Simulation summary

Within DFT (PBEsol), orthorhombic TiHf₂Ge₆ (C222) is found to have a unit-cell volume of 300.4 Å³, a number of atoms in the cell of 18 and a volume per atom of 16.69 Å³.
rocksalt uranium nitride was studied in DFT (PBEsol), where its conventional cell volume (Z = 4) equals 111.4 Å³.
rhombohedral Pt₃PdSe₈ (R-3m) was studied in rev-vdW-DF2, where its unit cell volume (hexagonal axes, Z = 3) equals 807.6 Å³.
Within PET-OMAD-S (machine-learned potential), rhombohedral ordered Ga₀.₅Al₀.₅Sb (R3m) is found to have a volume of the unit cell (hexagonal axes) of 345.9 Å³ and a number of atoms in the cell of 12.
Within r²SCAN+D4, rhombohedral potassium metaborate (KBO₂) (R-3c) is found to have a cell volume V (hexagonal axes, Z = 18) of 1005 Å³ and a volume per atom of 13.96 Å³.
Within DFT (PBEsol), Pt (Fm-3m) is found to have a volume of the unit cell of 60.14 Å³ and a number of atoms in the cell of 4.
trigonal TaZrCN (P3m1) was studied in PET-OMat-S (machine-learned potential), where its volume of the unit cell (Z = 1) equals 48.21 Å³.
Na3AgSn2(OH)2F10 (P1) was studied in DFT (r2SCAN), where its conventional cell volume equals 263.8 Å³ and its number of atoms in the cell equals 20.
Within DFT-LDA, AlB2-type titanium diboride is found to have a unit-cell volume (3 atoms) of 24.65 Å³ and a volume per atom of 8.218 Å³.
orthorhombic TaPtSi (Pnma) was studied in PET-OMAD-S (machine-learned potential), where its volume of the unit cell equals 178.9 Å³ and its number of atoms in the cell equals 12.
paramelaconite (Cu₄O₃) was studied in CHGNet 0.3.0 (machine-learned potential), where its unit-cell volume equals 344.3 Å³, its number of formula units Z equals 4 and its volume per atom equals 12.30 Å³.
Within PBE+U, hexagonal EuZnP (P6₃/mmc) is found to have a unit cell volume (12 atoms) of 263.6 Å³.
Within mBEEF, Mg2ZnSTe2 (Imm2) is found to have a unit cell volume (12 atoms) of 339.9 Å³.
Within DFT (PBE), orthorhombic CeNO₄ (Cmcm) is found to have a unit-cell volume of 408.5 Å³ and a number of atoms in the cell of 24.
Within B3LYP, cubic praseodymium arsenide (PrAs) (Fm-3m) is found to have a unit cell volume (Z = 4) of 234.2 Å³.
trigonal rubidium tellurite (Rb₂TeO₃) (P-3) was studied in DFT (r2SCAN), where its unit cell volume equals 275.0 Å³ and its number of formula units Z equals 2.
orthorhombic Sc₂TiZn₃ (Cmmm) was studied in hybrid DFT (HSE06), where its unit cell volume (Z = 2) equals 213.6 Å³ and its volume per atom equals 17.80 Å³.
orthorhombic PbSi₂Ge₃ (C222) was studied in MACE-MPA-0 (machine-learned potential), where its unit-cell volume equals 587.9 Å³ and its number of atoms in the cell equals 24.
Within DFT (r2SCAN), KAl11O17 (P63/mmc) is found to have a volume of the conventional unit cell (Z = 2) of 616.5 Å³ and a volume per atom of 10.63 Å³.
rhombohedral LaSc₇In₈F₄₈ (R3) was studied in r²SCAN0, where its volume of the conventional unit cell (hexagonal axes, 192 atoms) equals 3082 Å³ and its volume per atom equals 16.05 Å³.
Within DFT (r2SCAN), cubic LiCaTlSn (F-43m) is found to have a unit cell volume of 406.2 Å³ and a number of atoms in the cell of 16.
Within DFT (r2SCAN), hexagonal Sc₈CoIn₃ (P6₃mc) is found to have a unit cell volume of 529.0 Å³, a number of atoms in the cell of 24 and a volume per atom of 22.04 Å³.
cubic double perovskite Sr₂MnWO₆ was studied in MACE-MPA-0 (machine-learned potential), where its conventional cell volume equals 550.3 Å³ and its number of formula units Z equals 4.
Within HISS, tetragonal Zr₃Sc₃Ru₂Rh₄ (I4/mmm) is found to have a conventional cell volume (Z = 2) of 404.9 Å³.
orthorhombic ZrTi₂O (Imma) was studied in r²SCAN+D3(BJ)-ATM (remark: doubtful: the cells may differ in a second way, such as a distortion that only some of them made, so their differences needn't come from the stated change), where its unit-cell volume (Z = 4) equals 236.1 Å³.
Within DFT (r2SCAN), tetragonal Li₂ICl (P4/mmm) is found to have a volume of the unit cell of 89.00 Å³ and a number of formula units Z of 1.
orthorhombic KNaAu₂H₆ (Cmme) was studied in DFT (r2SCAN), where its volume of the conventional unit cell equals 522.0 Å³, its number of formula units Z equals 4 and its volume per atom equals 13.05 Å³.
Within hybrid DFT (HSE06), C49 titanium disilicide (Cmcm) is found to have a volume of the conventional unit cell (Z = 4) of 168.0 Å³.
orthorhombic Cs₂RuF₂I₃Br (Fmm2) was studied in hybrid DFT (HSE06), where its unit cell volume equals 1428 Å³ and its number of atoms in the cell equals 36.
Ni3CuSn3 (Cm) was studied in DFT (PBEsol), where its unit-cell volume (Z = 2) equals 224.8 Å³.
α-BiB3O6 (C2) was studied in r²SCAN+D3, where its unit-cell volume (20 atoms) equals 219.6 Å³.
Within PBE+U, orthorhombic EuLa₂Ni₃Zn (Cmcm) is found to have a cell volume (28 atoms) of 598.4 Å³ and a volume per atom of 21.37 Å³.